First-principles data

Crystal, Symmetry, Functional, Result
KTaTe2, P63/mmc, HSE06+D3, unit-cell volume (8 atoms) 206.4 Å³; volume per atom 25.80 Å³
Cs2IBr, P4/mmm, PET-OMat-S (machine-learned potential), unit-cell volume 224.1 Å³; number of atoms in the cell 4; volume per atom 56.01 Å³